Simulation summary

BaAs2 (Pc) | r2SCAN + SOC (remark: The undoped crystal's own electrons and holes change the coefficient by 10 μV/K or more up to 10¹⁹ per cm³ at 600 K and up to 10²⁰ at 900 K, and the second set's often at heavier doping and lower temperature too. Those values, of which some even have their sign reversed, hang on the gap, and on giving electrons and holes the same relaxation time. r2SCAN usually makes a gap too narrow. HSE06 gives these bands a gap of 0.82 eV) | Seebeck coefficient along the maximum-conductivity direction at zero doping and T = 300 K: -324 μV K⁻¹ | Seebeck coefficient along the maximum-conductivity direction at zero doping and T = 600 K: -184 μV K⁻¹ | Seebeck coefficient along the maximum-conductivity direction at zero doping and T = 900 K: -142 μV K⁻¹ | S (undoped, second-best conducting axis, 300 K): -388 μV K⁻¹ | S (undoped, second-best conducting axis, 600 K): -198 μV K⁻¹ | S (undoped, second-best conducting axis, 900 K): -132 μV K⁻¹
chalcopyrite CuGaSe2 | r2SCAN + SOC (remark: The undoped crystal's own electrons and holes change the coefficient by 10 μV/K or more up to 10¹⁸ per cm³ at 600 K and up to 10¹⁹ at 900 K, and the second set's often at heavier doping and lower temperature too. Those values, of which some even have their sign reversed, hang on the gap, and on giving electrons and holes the same relaxation time. r2SCAN usually makes a gap too narrow. HSE06 gives these bands a gap of 1.30 eV) | Seebeck coefficient S of the undoped material at 300 K: -693 μV K⁻¹ | Seebeck coefficient S of the undoped material at 600 K: -350 μV K⁻¹ | Seebeck coefficient S of the undoped material at 900 K: -226 μV K⁻¹
luzonite-type In3GaAs4 (P-43m) | r2SCAN + SOC (remark: The undoped crystal's own electrons and holes change the coefficient by 10 μV/K or more up to 10¹⁸ per cm³ at 300 K, up to 10¹⁹ at 600 K and up to 10¹⁹ at 900 K, and the second set's often at heavier doping and lower temperature too. Those values, of which some even have their sign reversed, hang on the gap, and on giving electrons and holes the same relaxation time. r2SCAN usually makes a gap too narrow. HSE06 gives these bands a gap of 0.48 eV) | Seebeck coefficient S of the undoped material at 300 K: -241 μV K⁻¹ | Seebeck coefficient S of the undoped material at 600 K: -130 μV K⁻¹ | Seebeck coefficient S of the undoped material at 900 K: -99 μV K⁻¹
Cu4TiTe4 (I-42m) | HSE06 + SOC | Seebeck coefficient S of the undoped material at 900 K: 87 μV K⁻¹
monoclinic BaP2 (P21/c, monoclinic) | HSE06 + SOC | Seebeck coefficient S of the undoped material at 600 K: -390 μV K⁻¹ | Seebeck coefficient S of the undoped material at 900 K: -270 μV K⁻¹
orthorhombic CaMgGe (Pnma, orthorhombic) | r2SCAN + SOC (remark: The undoped crystal's own electrons and holes change the coefficient by 10 μV/K or more up to 10¹⁸ per cm³ at 300 K, up to 10¹⁹ at 600 K and up to 10²⁰ at 900 K, and the second set's often at heavier doping and lower temperature too. Those values, of which some even have their sign reversed, hang on the gap, and on giving electrons and holes the same relaxation time. r2SCAN usually makes a gap too narrow. HSE06 gives these bands a gap of 0.27 eV) | intrinsic S_cc(900 K): -78 μV K⁻¹
Mg3Ta6O11 (P-3m1) | r2SCAN + SOC (remark: The undoped crystal's own electrons and holes change the coefficient by 10 μV/K or more up to 10¹⁹ per cm³ at 600 K and up to 10²⁰ at 900 K, and the second set's often at heavier doping and lower temperature too. Those values, of which some even have their sign reversed, hang on the gap, and on giving electrons and holes the same relaxation time. r2SCAN usually makes a gap too narrow. HSE06 gives these bands a gap of 1.17 eV) | S_a (undoped, 300 K): 20 μV K⁻¹ | S_a (undoped, 600 K): 11 μV K⁻¹ | S_a (undoped, 900 K): -2 μV K⁻¹ | intrinsic S_cc(300 K): -468 μV K⁻¹ | intrinsic S_cc(600 K): -360 μV K⁻¹ | intrinsic S_cc(900 K): -296 μV K⁻¹
eta-Ta2N3 | HSE06 + SOC | Seebeck coefficient S of the undoped material at 300 K: 6 μV K⁻¹ | Seebeck coefficient S of the undoped material at 600 K: 11 μV K⁻¹ | Seebeck coefficient S of the undoped material at 900 K: 16 μV K⁻¹
monoclinic Ga3AsTe2Se (Cm, monoclinic) | HSE06 + SOC | Seebeck coefficient along the maximum-conductivity direction at zero doping and T = 900 K: -151 μV K⁻¹ | S (undoped, second-best conducting axis, 900 K): -652 μV K⁻¹ | S (undoped, third-best conducting axis, 900 K): -668 μV K⁻¹
rhombohedral MgCdTe2 (R3m, rhombohedral) | r2SCAN + SOC | Seebeck coefficient S of the undoped material at 900 K: -603 μV K⁻¹
tetragonal CuHg2AlS4 (I-4, tetragonal) | HSE06 + SOC | Seebeck coefficient S of the undoped material at 900 K: -524 μV K⁻¹
BiCuSCl2 (Cmcm) | r2SCAN + SOC (remark: The undoped crystal's own electrons and holes change the coefficient by 10 μV/K or more up to 10¹⁹ per cm³ at 600 K and up to 10²⁰ at 900 K, and the second set's often at heavier doping and lower temperature too. Those values, of which some even have their sign reversed, hang on the gap, and on giving electrons and holes the same relaxation time. r2SCAN usually makes a gap too narrow. HSE06 gives these bands a gap of 1.26 eV) | intrinsic S_cc(600 K): 85 μV K⁻¹ | intrinsic S_cc(900 K): 135 μV K⁻¹
monoclinic Ga2AlAsTe3 (Cm, monoclinic) | HSE06 + SOC | Seebeck coefficient S of the undoped material at 600 K: -249 μV K⁻¹ | Seebeck coefficient S of the undoped material at 900 K: -193 μV K⁻¹
In2SeS2 (P-3m1) | HSE06 + SOC | S_a (undoped, 600 K): -699 μV K⁻¹ | S_a (undoped, 900 K): -468 μV K⁻¹ | intrinsic S_cc(600 K): -220 μV K⁻¹ | intrinsic S_cc(900 K): -151 μV K⁻¹
Cu2ZnGeTe4 (I-42m) | HSE06 + SOC | S_a (undoped, 300 K): -121 μV K⁻¹ | S_a (undoped, 600 K): -88 μV K⁻¹ | S_a (undoped, 900 K): -68 μV K⁻¹ | intrinsic S_cc(300 K): -68 μV K⁻¹ | intrinsic S_cc(600 K): -25 μV K⁻¹ | intrinsic S_cc(900 K): 2 μV K⁻¹
hexagonal TiS (P-6m2, hexagonal) | r2SCAN + SOC (remark: The undoped crystal's own electrons and holes change the coefficient by 10 μV/K or more up to 10²⁰ per cm³ at 300 K, up to 10²¹ at 600 K and up to 10²¹ at 900 K, and the second set's often at heavier doping and lower temperature too. Those values hang on the overlap, and on giving electrons and holes the same relaxation time. r2SCAN can close a real gap. HSE06 gives these bands no gap) | S_a (undoped, 300 K): 14 μV K⁻¹ | S_a (undoped, 600 K): 35 μV K⁻¹ | S_a (undoped, 900 K): 46 μV K⁻¹ | intrinsic S_cc(300 K): 8 μV K⁻¹ | intrinsic S_cc(600 K): 13 μV K⁻¹ | intrinsic S_cc(900 K): 1 μV K⁻¹
tetragonal DyCuOSe (P4/nmm, tetragonal) | r2SCAN + SOC | Seebeck coefficient S of the undoped material at 900 K: -588 μV K⁻¹
SnTa3S6 (P63/mcm) | r2SCAN + SOC (remark: The undoped crystal's own electrons and holes change the coefficient by 10 μV/K or more up to 10²¹ per cm³ at 300 K, up to 10²¹ at 600 K and up to 10²¹ at 900 K, and the second set's often at heavier doping and lower temperature too. Those values hang on the overlap, and on giving electrons and holes the same relaxation time. r2SCAN can close a real gap. HSE06 gives these bands no gap) | S_a (undoped, 300 K): 12 μV K⁻¹ | S_a (undoped, 600 K): 22 μV K⁻¹ | S_a (undoped, 900 K): 32 μV K⁻¹ | intrinsic S_cc(600 K): 19 μV K⁻¹ | intrinsic S_cc(900 K): 35 μV K⁻¹
cubic NbCoSn (F-43m, cubic) | HSE06 + SOC | Seebeck coefficient S of the undoped material at 900 K: -12 μV K⁻¹
WMoS4 (P-6m2) | r2SCAN + SOC (remark: The undoped crystal's own electrons and holes change the coefficient by 10 μV/K or more up to 10¹⁸ per cm³ at 900 K, and the second set's often at heavier doping and lower temperature too. Those values hang on the gap, and on giving electrons and holes the same relaxation time. r2SCAN usually makes a gap too narrow. HSE06 gives these bands a gap of 1.34 eV) | Seebeck coefficient S of the undoped material at 600 K: -72 μV K⁻¹ | Seebeck coefficient S of the undoped material at 900 K: -51 μV K⁻¹
1T-ZrSe2 | r2SCAN + SOC (remark: The undoped crystal's own electrons and holes change the coefficient by 10 μV/K or more up to 10¹⁹ per cm³ at 600 K and up to 10¹⁹ at 900 K, and the second set's often at heavier doping and lower temperature too. Those values hang on the gap, and on giving electrons and holes the same relaxation time. r2SCAN usually makes a gap too narrow. HSE06 gives these bands a gap of 0.80 eV) | S_a (undoped, 300 K): -344 μV K⁻¹ | S_a (undoped, 600 K): -174 μV K⁻¹ | S_a (undoped, 900 K): -125 μV K⁻¹ | intrinsic S_cc(300 K): 613 μV K⁻¹ | intrinsic S_cc(600 K): 379 μV K⁻¹ | intrinsic S_cc(900 K): 301 μV K⁻¹
InTe (R3m) | HSE06 + SOC | S_a (undoped, 600 K): -500 μV K⁻¹ | S_a (undoped, 900 K): -374 μV K⁻¹ | intrinsic S_cc(600 K): 292 μV K⁻¹ | intrinsic S_cc(900 K): 200 μV K⁻¹
Fe3Al2Si3 (P-1) | r2SCAN + SOC (remark: The undoped crystal's own electrons and holes change the coefficient by 10 μV/K or more up to 10¹⁹ per cm³ at 600 K and up to 10²⁰ at 900 K, and the second set's often at heavier doping and lower temperature too. Those values hang on the gap, and on giving electrons and holes the same relaxation time. HSE06 gives these bands a gap of 1.00 eV) | Seebeck coefficient S of the undoped material at 300 K: 487 μV K⁻¹ | Seebeck coefficient S of the undoped material at 600 K: 286 μV K⁻¹ | Seebeck coefficient S of the undoped material at 900 K: 191 μV K⁻¹
cadmoselite (CdSe) | HSE06 + SOC | Seebeck coefficient S of the undoped material at 900 K: -628 μV K⁻¹